DFT results

[r2SCAN+rVV10] P6/mmm TaB2(0001) on P-4m2 AlGaAs2(112) [zincblende (110)] (remark: this method failed a lab check: work of separation): W_sep = 2.88 J m⁻²
[DFT-r2SCAN] K3CrRh2Se6 (C2/m): me*[100] = 0.45 m_0, b-axis electron effective mass = 0.49 m_0, conduction-band effective mass normal to the (001) plane = 1.1 m_0
[phonons at Γ and the response to a field (r2SCAN+rVV10)] hexagonal YTa3S6 (#182), temperature: 900, bands: hse06, carriers: holes, doping: 19: static dielectric constant used in AMSET = 14.0, ħω_po = 29 meV
[DFT-r2SCAN] Pd6Au5Sb (Immm): average interband contribution to Im(ε) in the 800–2500 nm range = 39
[DFT-r2SCAN] VRh3Ga2 (P4/mmm): Ga quadrupolar coupling magnitude = 8.41 MHz, position of the highest-frequency peak in the gallium NQR spectrum = 4.20 MHz
[DFT-HSE06] tetragonal FrYS4 (#125): computed Eg^dir = 2.00 eV, computed band gap including spin-orbit coupling = 2.00 eV, computed spin-orbit-corrected direct band-gap energy = 2.00 eV
[DFT-PBEsol] tetragonal In2SnTe (#122): formation energy from the elements = -0.10 eV per atom
[r2SCAN+rVV10 shifted to the HSE06 gap] orthorhombic LaMnInSe3 (#63): n (E ∥ a, λ = 589 nm) = 3.23, refractive index along the b axis at 589 nm = 3.08, index of refraction along c at a wavelength of 589 nm = 3.10
[DFT-r2SCAN] CsPbO6I (P312) (remark: doubtful): reciprocal of the direction-averaged inverse hole effective mass = 4.433 m_0
[r2SCAN+rVV10] triclinic C10H9O3N2Cl·H2O (#1): avg. Bader charge (C) = 0.38 e, avg. Bader charge (H) = 0.27 e, avg. Bader charge (O) = -1.24 e, avg. Bader charge (N) = -0.79 e, avg. Bader charge (Cl) = -0.22 e
[DFT-r2SCAN] hexagonal ZrN (zirconium nitride) (#194): formation energy from the elements = -1.95 eV per atom; vs expt.: ZrN (Fm-3m): formation enthalpy = -1.8928 eV/atom (298.15 K)
[DFT-r2SCAN] rhombohedral Ba3TeO6 (barium orthotellurate) (#148): EFG Vzz (Te) = -0.24 ×10²¹ V/m², Te quadrupolar asymmetry parameter ηQ = 0.00, EFG Vzz (O) = 9.63 ×10²¹ V/m², O quadrupolar asymmetry parameter ηQ = 0.18, O quadrupolar coupling magnitude = 5.96 MHz, position of the highest-frequency peak in the oxygen NQR spectrum = 1.78 MHz
[DFT-r2SCAN] La8Cu2In (C2/m): ε2^inter(0.5 eV) = 96, ε2^inter(0.75 eV) = 65, ε2^inter(1 eV) = 52, ε2^inter(1.25 eV) = 42, ε2^inter(1.5 eV) = 33, ε2^inter(2 eV) = 22
[DFT-r2SCAN] TaAl (Cmmm): ε2^inter(0.5 eV) = 87, ε2^inter(0.75 eV) = 60, ε2^inter(1 eV) = 46, ε2^inter(1.25 eV) = 36, ε2^inter(1.5 eV) = 29, ε2^inter(2 eV) = 19
[r2SCAN+U] monoclinic MgMn2Si4O12 (#5): EFG Vzz (Mg) = 1.58 ×10²¹ V/m², Mg quadrupolar asymmetry parameter ηQ = 0.03, Mg quadrupolar coupling magnitude = 7.59 MHz, position of the highest-frequency peak in the magnesium NQR spectrum = 2.28 MHz
[DFT-r2SCAN] orthorhombic K3Au5Pb (#74): incompressibility = 45 GPa
[DFT-r2SCAN] rhombohedral FeCo3Ge (#160): formation energy from the elements = -0.09 eV per atom
[r2SCAN+rVV10] CsCl-type SmRh(100) on tetragonal ThOSe(001): closest atomic contact across the interface = 2.36 Å, dipole potential step across the interface = -0.78 eV
[r2SCAN+U shifted to the HSE06 gap] tetragonal Mg30CoMnO32 (#123): refractive index in the long-wavelength limit = 1.70, electronic contribution to the dielectric constant = 2.89, n(589 nm) = 1.72, birefringence in the long-wavelength limit = 0.012, optical anisotropy Δn (589 nm) = 0.014, Abbe no. = 63
[r2SCAN+rVV10 shifted to the HSE06 gap] monoclinic Sn2OF2 (#12): refractive index in the long-wavelength limit = 2.12, electronic contribution to the dielectric constant = 4.48, n(589 nm) = 2.24, birefringence in the long-wavelength limit = 0.187, optical anisotropy Δn (589 nm) = 0.260, Abbe no. = 11
[r2SCAN with HSE06 band edges] Os in contact with GaSb(100) (remark: this method failed a lab check: a barrier's change between two contacts on one III–V crystal; this method failed a lab check: a barrier's change between two nitrides or other such compounds on Si or Ge): electron Schottky barrier = 0.390 eV, hole Schottky barrier = 0.147 eV
[r2SCAN+rVV10] monoclinic Cs2ZnPH (#11): EFG Vzz (H) = 0.57 ×10²¹ V/m², H quadrupolar asymmetry parameter ηQ = 0.14, H quadrupolar coupling magnitude = 0.039 MHz, position of the highest-frequency peak in the hydrogen NQR spectrum = 0.031 MHz
[r2SCAN+rVV10 with HSE06 band edges] rhombohedral YI3(0001)/wurtz-kesterite Ag2ZnSiS4(010) interface: Ev(film) - Ev(substrate) = -0.230 eV, Ec(film) - Ec(substrate) = 0.170 eV
[r2SCAN+rVV10] monoclinic ZrTeS2 (#11): hole effective mass along the b axis = 0.17 m_0, hole band mass in a direction inclined at 2° to [001] = 1.4 m_0, effective mass of holes at 2° to the bc-plane normal = 4.8 m_0
[r2SCAN+rVV10 with HSE06 band edges] C2/c LiTa3O8(110) on Pnma YFeO3(100): Ev(film) - Ev(substrate) = -1.35 eV, Ec(film) - Ec(substrate) = -0.0780 eV
[r2SCAN+U] cubic Ca6NpO8 (#225): formation energy from the elements = -3.29 eV per atom
[DFT-r2SCAN] monoclinic NiCu3Ga2 (#12): spectral extent of optical hyperbolicity = 0.00 eV, average interband contribution to Im(ε) in the 800–2500 nm range = 34
[DFT-PBEsol] monoclinic Zr4Pt4SnGeSi2 (#6), +2.4% uniaxial strain along [001], other dimensions held: reciprocal of the direction-averaged inverse hole effective mass = 0.443 m_0, strain-induced change in total energy = 8.552 meV atom⁻¹, σ_uniaxial (tensile > 0) = 5.735 GPa
[r2SCAN+U+rVV10] CdMnCl6 (R-3m): average volume per atom = 34.7 Å³/atom
[DFT-r2SCAN] tetragonal HfTaRu2 (#123): ε2^inter(3 eV) = 22, ε2^inter(5 eV) = 16
[r2SCAN+rVV10] tetragonal ZnBe4Te5 (#82), (130) surface plane: γ_surf = 0.71 J m⁻²
[DFT-r2SCAN] tetragonal Sc2Cu3Ag (#99) (remark: metallic, and in good metals electrons carry most of the heat): B/G = 2.47, longitudinal sound velocity vL = 4.94 km s⁻¹, transverse sound velocity = 2.53 km s⁻¹, average sound velocity = 2.84 km s⁻¹, Debye characteristic temperature = 337 K, κ_min = 0.88 W m⁻¹ K⁻¹